Computed values

| formula | space group | case | functional | result |
|---|---|---|---|---|
| Ba2PdPt4Sn3 | P-4m2 | - | r2SCAN | N(EF) 0.53 per eV per atom |
| BaMg13 | Fm-3c | - | r2SCAN | rigidity modulus 25.5 GPa; tensile modulus 61.0 GPa; Poisson's coefficient ν 0.20; D_calc 2.06 g/cm^3; bulk modulus 33.6 GPa; universal elastic anisotropy index 0.24 |
| SrGe0.25Ti0.75O3/KSbO3 on SrGe0.25Ti0.75O3(001) | - | - | a dielectric-dependent hybrid with spin–orbit coupling | valence band offset ΔEv (positive if lower in KSbO3) 0.828 eV; computed energy gap of SrGe0.25Ti0.75O3 3.645 eV; computed energy gap of KSbO3 1.797 eV |
| CsMgI3 | P63/mmc | (10-11) facet | r²SCAN+rVV10 | surface energy 0.23 J/m² |
| Cu2HgSnTe0.4S3.6 | I-42m | random alloy | HSE06 | computed energy gap 0.66 eV |
| InAlO3 | P63/mmc | - | r2SCAN | average Bader volume of In 11.0 Å³; average Bader volume of Al 3.5 Å³; average Bader volume of O 13.3 Å³ |
| cadmoselite (CdSe) | - | electrons | HSE06 with spin–orbit coupling | 300 K Seebeck coefficient when doped to 1e+18 carriers per cubic centimeter -221 μV/K; 300 K Seebeck coefficient when doped to 1e+19 carriers per cubic centimeter -75 μV/K |
| Li2(O2)Br2 | C2/m | - | r²SCAN+rVV10 shifted to the HSE06 gap | n∞ 1.67; ε_inf 2.80; n at 589 nm 1.70; long-wavelength refractive-index anisotropy 0.099; optical anisotropy Δn (589 nm) 0.102; V-number 27 |
| SrAu2GeSe4 | I222 | - | r²SCAN+rVV10 | Pugh ratio (K/G) 3.33; longitudinal acoustic velocity 2.60 km s⁻¹; shear sound velocity 1.20 km s⁻¹; mean sound velocity vm 1.35 km s⁻¹; Debye temp. 135 K; κ_min 0.31 W/m-K |
| TiSi2O6 | C2/c | Ta on Ti's site | r²SCAN, against HSE06's band edges | donor ionization energy 1.29 eV; depth of the deepest CTL from the closest band edge 1.29 eV |
| Cd3BeS4 | P-43m | - | r2SCAN | energy offset between the first and second valence bands 0.00 eV |
| Li2NaInCl6 | R3 | -2.4% biaxial strain in the (10-10) plane | PET-OMat-S (machine-learned potential) | total energy per atom referenced to zero strain 3.494 meV/atom; average in-plane stress (σxx + σyy)/2 (tensile > 0) -1.048 GPa |